Simulation summary

Compound  Space group  Method  Remark  Result
HfSn2GeO8  Imm2  DFT (PBE)  -  cell volume (Z = 2) 286.2 Å³
ZrSn15O32  Fmmm  r2SCANh  -  volume of the conventional unit cell 2306 Å³; number of formula units Z 4
Cs4RbCuO2Te  P4/mmm  HISS  -  cell volume (9 atoms) 327.5 Å³; volume per atom 36.39 Å³
Pb2SSe  P4/mmm  rSCAN  -  cell volume 111.4 Å³; number of atoms in the cell 4; volume per atom 27.85 Å³
L21 Ni2CuSn  -  DFT (r2SCAN)  -  volume of the conventional unit cell 207.7 Å³; number of atoms in the cell 16; volume per atom 12.98 Å³
CdPbCu4O6  Pmm2  DFT (PBEsol)  -  unit cell volume (12 atoms) 152.6 Å³
Sr13YCu27PdO28  P1  B3LYP  -  unit cell volume 1098 Å³; number of formula units Z 1
In4AlGaP4Sb2  Cm  PET-OMAD-S (machine-learned potential)  -  unit-cell volume 629.9 Å³; number of formula units Z 2
SrMn2Bi2  P-3m1  SevenNet-0 (machine-learned potential)  not the ground state  volume of the unit cell (5 atoms) 152.4 Å³
TiSi3O8  P2/m  PET-OMAD-S (machine-learned potential)  -  volume of the unit cell 101.5 Å³; number of atoms in the cell 12
In5N3As2  R-3m  DFT (PBEsol)  -  unit cell volume (hexagonal axes, Z = 3) 489.9 Å³
GaAlP2  P-4m2  DFT (PBE)  -  cell volume V 83.91 Å³; number of atoms in the cell 4
CsTbMo2O8  Pccm  r2SCAN+rVV10  -  unit cell volume (Z = 2) 378.2 Å³
YGeBi  Cmcm  r2SCAN+rVV10  -  unit-cell volume (Z = 4) 303.6 Å³
Ag5Pb3Zn8In(AsO4)12  C2  DFT (r2SCAN)  -  unit cell volume 1996 Å³; number of formula units Z 2
LiNb2AgO6  R32  DFT (PBEsol)  -  volume of the conventional unit cell (hexagonal axes) 339.5 Å³; number of atoms in the cell 30; volume per atom 11.32 Å³
BiO2  C2/c  TM  -  volume of the unit cell 339.2 Å³; number of atoms in the cell 24; volume per atom 14.13 Å³
ferroelectric LiNbO3  R3c  SevenNet-0 (machine-learned potential)  -  cell volume (hexagonal axes) 334.0 Å³; number of atoms in the cell 30
IrCo3  Imm2  DFT (r2SCAN)  -  volume of the unit cell (8 atoms) 94.25 Å³
C8H8B2F4  P21/c  r2SCAN+rVV10  -  volume of the unit cell 407.9 Å³; number of atoms in the cell 44; volume per atom 9.270 Å³
LiCrSe2  P-3m1  r2SCAN+rVV10  -  cell volume 72.68 Å³; number of atoms in the cell 4; volume per atom 18.17 Å³
Fe3CdAlB3  Pmmn  DFT (r2SCAN)  -  volume of the unit cell 326.4 Å³; number of atoms in the cell 32
In2PAs  Pm  DFT (r2SCAN)  -  unit cell volume 324.7 Å³; number of atoms in the cell 12; volume per atom 27.06 Å³
Ti4NbN4  I4/m  DFT (PBEsol)  -  cell volume V (Z = 2) 188.2 Å³